Calculated properties

- Ru-Zn-Al compound RuZn2Al6 (P-62m): r2SCAN+SOC E_f -0.20 eV atom⁻¹
- copper oxide Cu3O4 (P4/mnc): r2SCAN+U E_f -0.58 eV atom⁻¹